First-principles data

Formula & Symmetry & Case & Method & Result \\
\hline
Ag$_2$Hg & Immm & - & G₀W₀@r²SCAN & excited-electron lifetime at 2 eV from one-shot GW 14.2 fs; inelastic mean free path (IMFP) of 2 eV electrons from G₀W₀ 17.6 nm; inelastic mean free path (IMFP) of 5 eV electrons from G₀W₀ 4.4 nm; hot-hole lifetime at 2 eV (G0W0) 13.5 fs; G0W0 hole inelastic mean free path at 2 eV 15.5 nm \\
Pt5ZnP & P4/mmm & - & G₀W₀@r²SCAN & excited-electron lifetime at 2 eV from one-shot GW 11.6 fs; inelastic mean free path (IMFP) of 2 eV electrons from G₀W₀ 8.4 nm; inelastic mean free path (IMFP) of 5 eV electrons from G₀W₀ 2.45 nm; hot-hole lifetime at 2 eV (G0W0) 5.3 fs; G0W0 hole inelastic mean free path at 2 eV 1.5 nm \\
Ca4GaSi3 & Pmm2 & - & G₀W₀@r²SCAN & excited-electron lifetime at 2 eV from one-shot GW 5.2 fs; inelastic mean free path (IMFP) of 2 eV electrons from G₀W₀ 2.1 nm; inelastic mean free path (IMFP) of 5 eV electrons from G₀W₀ 0.5 nm; hot-hole lifetime at 2 eV (G0W0) 4.4 fs; G0W0 hole inelastic mean free path at 2 eV 1.6 nm \\
Be$_8$Si$_3$ & Ibam & start: r²SCAN & G₀W₀@r²SCAN & excited-electron lifetime at 2 eV from one-shot GW 11.8 fs; inelastic mean free path (IMFP) of 2 eV electrons from G₀W₀ 8.8 nm; hot-hole lifetime at 2 eV (G0W0) 11.2 fs; G0W0 hole inelastic mean free path at 2 eV 6.7 nm; inelastic mean free path (IMFP) of 5 eV electrons from G₀W₀ 2.1 nm \\